DFT results

| crystal | space group | case | theory | remark | result | experimental value |
|---|---|---|---|---|---|---|
| Na2HgO2 | I4/mmm | under 5 GPa pressure | GGA-PBEsol | - | softest optical mode frequency at q = 0 (negative if unstable) 101.4 cm^-1; direction-averaged lattice contribution to the thermal conductivity at room temperature 9.872 W/mK; lattice contribution to the thermal conductivity normal to the c axis at room temperature 8.956 W/mK; c-axis lattice thermal conductivity at room temperature 11.70 W/mK; lattice thermal conductivity (κ_xx + κ_yy + κ_zz)/3 at room temperature with one isotope per element 9.958 W/mK | - |
| InGa4As5 | I-4 | - | GW (G₀W₀@PBE) | - | theoretical direct band gap 0.959 eV | Ga0.8In0.2As (alloy, F-43m): band gap = 1.13 eV (film, 300 K, direct, epitaxial single crystal on (100) GaAs, n = 1e17 to 1e18 cm-3, electroreflectance) |
| K2PdC2 | P-3m1 | - | r2SCAN+rVV10 with independent particles and HSE06's gap, where absorption reaches 1 per μm | by direct transitions alone, 0.03 eV above the indirect gap | threshold energy hν for an absorption coefficient of 1 per micron 2.32 eV | - |
| CdFeMo2O8 | P2 | - | r2SCAN+U | - | maximum local magnetic moment 3.44 μB; saturation magnetisation μ_0M_s 0.00 T; lowest energy among non-FM spin configurations, referenced to FM -2 meV per magnetic atom | - |
| Ti2WRu3 | P4/mmm | - | GGA-PBEsol | - | softest optical mode frequency at q = 0 (negative if unstable) 102.6 cm^-1 | - |
| Ag2Bi2TeSCl4 | Amm2 | - | revPBE+D3(BJ) | - | orientationally averaged effective hole mass (harmonic average) 1.021 m_0 | - |
| YGaN2 | P3m1 | - | GGA-PBEsol | - | V/N 14.6 Å³ per atom | - |
| rock salt scandium monophosphide | - | - | GGA-PBEsol | - | ρ(300 K) 12.1 μΩ cm | - |